Q: What does r²SCAN give for the Cs2PdS2 (100) surface (space group Cmc2_1) (7.4-Å-thick slab)?
A: The surface ionization energy is 2.72 eV.

Q: What does r2SCAN+U give for the SrV(PO4)2 (101) surface (space group C2/m) (top layer 2 O, then 2 O and P, from the bulk band edges)?
A: The surface ionization energy is 7.17 eV.